At the r2SCAN meta-GGA level, hexagonal LiZrTiTaC2S2 [P6_3mc, no. 186] shows a volume of the conventional unit cell (16 atoms) of 217.1 Å³.